Calculated properties

Mo2Ru3 (P3m1) by PBEsol → formation energy 0.1 eV per atom
rhombohedral TiF3 (R-3c) by PBEsol → formation energy -3.3 eV per atom; vs expt.: formation enthalpy = -335.2 kcal/mol (298 K)
DyCu2InO4 (P-3m1) by r2SCAN → formation energy -2.0 eV per atom
Y5Zr (Amm2) by r2SCAN → formation energy 0.1 eV per atom
Y2W2O9 (P21/c) by r2SCAN → formation energy -3.0 eV per atom
CuZnCl3 (Cmc21) by rVV10 → formation energy -1.0 eV per atom
Tl2Hg3Cd3Sn2As2Se12 (C2) by r2SCAN+rVV10 → formation energy -0.4 eV per atom
BaAl2TiO6 (R-3) by r2SCAN → formation energy -3.3 eV per atom
RbEuGeS4 (P21) by r2SCAN+rVV10 → formation energy -1.3 eV per atom
Nb2GeC MAX phase (P63/mmc) by HSE06 (remark: doubtful: it includes the strain energy of another functional's geometry) → formation energy -0.7 eV per atom
ThPSe (P4/nmm) by r2SCAN → formation energy -1.6 eV per atom
TiCu2Al5 (I4/mmm) by MACE-MPA-0 (machine-learned potential) → formation energy -0.3 eV per atom